{"compound": "FeCo3", "space_group": "P6_3/mmc", "method": "HISS", "unit cell volume (8 atoms) [Å³]": 100.3}